Computed values

r2SCAN run on LaAu2Si2 in I4/mmm finished: formation energy from the elements = -0.7 eV per atom
r2SCAN run on VGa3Al6 in P63/m, no spin finished: theoretical density = 4.07 g cm⁻³, cohesive energy = 3.38 eV per atom, total DOS at the Fermi energy = 0.45 per eV per atom
rev-vdW-DF2 run on α-SnSe in Pnma, freestanding sheet, 3-layer slab (remark: doubtful) finished: energy of cleavage = 0.5 J m-2
HSE06 run on BeGeF4 in P2_1 finished: computed minimum direct energy gap = 6.63 eV
HSE06 run on Ba3Hf2SbO9 in P3m1 finished: computed E_gap = 3.2 eV
WC run on HfSnSi2O8 in I-4m2 finished: computed E_gap = 2.8 eV
LDA run on TlBiTe2 in R-3m finished: computed E_gap = 0.2 eV
PBE run on LuS, (001) film, about 11 Å thick finished: work function = 2.3 eV
r2SCAN+rVV10 run on Cs2NiTe4 in Cmcm finished: signed distance to the hull of all other phases (positive above) = 80 meV atom⁻¹
optB86b-vdW run on InI in Cmcm finished: theoretical density = 5.50 g cm⁻³, signed distance to the hull of all other phases (positive above) = -91 meV atom⁻¹; vs experimental value: density = 5.32 g/cm³
PBE run on AlB2-type TaB2 in P6/mmm, -3.6% uniaxial strain along [11-20] finished: DOS near E_F (about ±0.2 eV) = 0.344 states/eV per atom, Fermi velocity averaged over the Fermi surface = 8.401 10⁵ m/s, elastic strain energy = 21.09 meV atom⁻¹, uniaxial stress (+ tensile, − compressive) = -20.35 GPa
r2SCAN+rVV10 run on HfZrSe4S2 in Pm finished: frequency of the lowest Γ-point optical mode = 12 cm⁻¹, maximum zone-center phonon frequency with LO-TO splitting = 352 cm⁻¹
r2SCAN run on ZrWN in P4/nmm finished: bulk resistivity × MFP, c direction = 16.00 10⁻¹⁶ Ω m²
r2SCAN+rVV10 run on AgTi2VSe6 in P312 (remark: the magnetic order is undecided) finished: maximum local magnetic moment = 1.75 μB, μ_0M = 0.00 T, abs(P(E_F)) = 0.0 %, energetic preference for ferromagnetism over the lowest-lying alternative ordering = -2 meV per magnetic atom
r2SCAN+rVV10 run on Tl3BeF5 in Fm-3m finished: formation energy from the elements = -2.4 eV per atom
r2SCAN+rVV10 run on CaScTaN3 in P3m1 finished: magnetic moment = 0.0 μB per atom
r2SCAN run on Zn2In(BO3)Br2 in R3 finished: formation energy from the elements = -1.6 eV per atom
GFN1-xTB (tight binding) run on hexagonal diamond Si in P63/mmc finished: frequency of the lowest Γ-point optical mode (negative values denote imaginary frequencies) = 90.33 cm⁻¹
PBE run on HgMgS2 in P3m1 (remark: doubtful) finished: average ε_∞ = 6.598, mean long-wavelength refractive index = 2.569
r2SCAN run on HfNiSi3 in Cmmm finished: theoretical density = 7.27 g cm⁻³, signed distance to the hull of all other phases (positive above) = 31 meV atom⁻¹, cohesive energy = 5.54 eV per atom, total DOS at the Fermi energy = 0.18 per eV per atom
r2SCAN run on LaGa2 in P6/mmm, constrained to the YGa2 lattice finished: DOS near E_F (about ±0.2 eV) = 0.521 states/eV per atom, Fermi velocity averaged over the Fermi surface = 4.713 10⁵ m/s
r2SCAN run on SmMgSb in Cmcm, no spin finished: theoretical density = 5.94 g cm⁻³, total DOS at the Fermi energy = 0.399 per eV per atom
PBEsol+DMFT at 600 K with a fixed double counting, paramagnetic run on K2Ti2Sb2O in I4/mmm, double counting: fixed, kelvin: 600 finished: charge gap of the paramagnetic DMFT solution = 0.0 eV, DMFT mass enhancement 1/Z = 1.6, DMFT Sommerfeld coefficient per mole of formula units = 17.1 mJ/(mol K²), maximum single-axis long-lived local moment of the paramagnetic phase from DMFT = 0.4 μB, maximum DMFT instantaneous local moment √⟨m_z²⟩ = 1.56 μB
r2SCAN run on Nb4AlGeC2 in P-6m2 finished: theoretical density = 7.11 g cm⁻³, signed distance to the hull of all other phases (positive above) = 42 meV atom⁻¹, cohesive energy = 6.64 eV per atom, total DOS at the Fermi energy = 0.31 per eV per atom
PBE run on Au2SnIn in P3m1 (remark: doubtful) finished: DOS near E_F (about ±0.2 eV) = 0.371 states/eV per atom
PBEsol run on SrY3Mg2 in P6/mmm finished: formation energy from the elements = 0.2 eV per atom
r2SCAN+rVV10 run on RbMgI3 in Pnma finished: cell volume per atom = 37 Å3/atom
r2SCAN run on SrCu2SiAs in I4mm finished: theoretical density = 5.90 g cm⁻³, signed distance to the hull of all other phases (positive above) = 82 meV atom⁻¹, cohesive energy = 3.95 eV per atom, total DOS at the Fermi energy = 0.23 per eV per atom
r2SCAN run on Li9Zn2P2F7 in P4/nmm finished: magnetic moment = 0.0 μB per atom
RPBE run on Pd2CuAg5 in I4mm, (114) surface finished: RPBE ΔE_ads(*H) = -0.10 eV
PBE run on surface of HO–Si–CH2–Si–SH dimer units finished: combined strain and steric hindrance energy = 0.44 eV per dimer
r2SCAN run on rock-salt ZrSe in Fm-3m finished: theoretical density = 6.89 g cm⁻³, signed distance to the hull of all other phases (positive above) = 388 meV atom⁻¹, cohesive energy = 5.27 eV per atom, total DOS at the Fermi energy = 0.77 per eV per atom